{"formula": "Ga2Hf2W", "sg": "P4/mbm, #127", "xc": "r²SCAN", "per-atom electron population of the occupied Ga(4p) states": 2.4, "Ga 4p-band center vs. EF (occupied states) [eV]": -2.66}
{"formula": "AuCuGa2S4", "sg": "I-4, #82", "case": "electrons", "xc": "HSE06 + SOC", "maximum PF/τ at 300 K [×10¹⁰ W/(m K² s)]": 1.6, "maximum PF/τ at 600 K [×10¹⁰ W/(m K² s)]": 4.4, "maximum PF/τ at 900 K [×10¹⁰ W/(m K² s)]": 7.9}
{"formula": "CdNi6Ta", "sg": "P4/mmm, #123", "xc": "PBEsol", "N(E) within ~0.2 eV of EF [states/eV per atom]": 0.867}
{"formula": "Mg3NiY10", "sg": "P63/mmc, #194", "xc": "r²SCAN", "absolute value of eQV_zz/h at the nickel nucleus [MHz]": 32.4, "highest ν_NQR(Ni) [MHz]": 16.2}
{"formula": "AlN", "sg": "Pm-3n, #223", "lab value": "AlN (adamantine, P63mc): band gap = 6.2 eV (300 K)", "xc": "HSE06", "computed band-gap energy [eV]": 3.95}
{"formula": "CsAmS2", "sg": "R-3m", "xc": "r2SCAN+rVV10", "interband part of Im ε(ω) at a photon energy of 0.5 eV": 1.9, "interband part of Im ε(ω) at a photon energy of 0.75 eV": 3.6, "interband part of Im ε(ω) at a photon energy of 1 eV": 0.67, "interband part of Im ε(ω) at a photon energy of 1.25 eV": 0.52, "interband part of Im ε(ω) at a photon energy of 1.5 eV": 0.22, "interband part of Im ε(ω) at a photon energy of 2 eV": 1.7}
{"formula": "B2O5Pb2", "sg": "P1, #1", "case": "electrons", "xc": "HSE06 + SOC", "S at carrier concentration 1e+18 cm⁻³ and T = 900 K [μV K⁻¹]": -678, "S at carrier concentration 1e+19 cm⁻³ and T = 900 K [μV K⁻¹]": -480, "S at carrier concentration 1e+20 cm⁻³ and T = 900 K [μV K⁻¹]": -284, "S at carrier concentration 1e+21 cm⁻³ and T = 900 K [μV K⁻¹]": -98}
{"formula": "ordered Cd0.5Hg0.5S0.5Te0.5", "sg": "Pmm2, #25", "xc": "PBEsol", "bulk modulus B0 [GPa]": 50}